* AlGa2P2As (Imm2), (010) biaxial strain, ε = +2%: r2SCAN meta-GGA longest distance from As to its first shell of neighbours 2.465 Å, strain normal to the (010) plane -0.969 %
* Ga5AlN2As4 (Cm), -3% uniaxial strain along [001]: r2SCAN meta-GGA longest distance from As to its first shell of neighbours 2.468 Å, mean transverse strain 0.791 %